DFT (r2SCAN) gives Au8VO4(AsO4)7 (space group C2) a unit-cell volume of 1490 Å³ and a number of atoms in the cell of 96. DFT-PBEsol predicts that Cu1 Lu3 S3 Te2 (space group #189) has a conventional cell volume of 313.9 Å³ and a number of atoms in the cell of 9.